DFT results

compound; space group; case; method; result
tetragonal Al2LaLiB6; I4/mmm; -; PBE; "density 3.50 g/cm³; energy above competing phases 107 meV/atom; cohesive energy 5.34 eV/atom; states at Fermi level 0.23 per eV per atom"
cubic RhNbSb; F-43m; -; r²SCAN; "density 8.89 g/cm³; cohesive energy 5.25 eV/atom; states at Fermi level 0.63 per eV per atom"
orthorhombic TaK3Te2Se2; Fmm2; -; r²SCAN+rVV10; "mass of the electrons' large polaron 1.950 mₑ; Fröhlich coupling α of the electrons 2.77; binding of the electrons' large polaron 47.0 meV; Fröhlich coupling α of the holes 2.42; binding of the holes' large polaron 40.7 meV; mean energy of the longitudinal polar phonons 16 meV"
tetragonal Mo2Ta2CN; I-4m2; -; PBEsol; formation energy -0.5 eV/atom
Ac2GeI2; R-3m; -; HSE06; calculated band gap 0.9 eV
monoclinic Al3FrO5; C2/c; -; r²SCAN; calculated least direct gap 4.45 eV
Cs2NaSe2; I4/mmm; -; PBE; "density 3.83 g/cm³; energy above competing phases 42 meV/atom; cohesive energy 2.57 eV/atom"
EuOs2P2; I4/mmm; -; r²SCAN; "shear modulus 60 GPa; Young's modulus 149 GPa"
hexagonal Mo2TaN3; P-62m; -; AM05; density of states within about 0.2 eV of the Fermi level 0.521 states/eV per atom
La2(N2)(CN2); R-3m; -; an independent-particle absorption spectrum (r²SCAN+rVV10, shifted to HSE06's gap); "birefringence at 589 nm 0.011; refractive index at 589 nm 2.61; calculated height of the onset of absorption above the band gap 0.73 eV"
monoclinic Pd3Sc4Si5; Pm; -; r²SCAN; formation energy -0.9 eV/atom
Sn4TiS10; -; 2D form; PBE; ionization potential 6.4 eV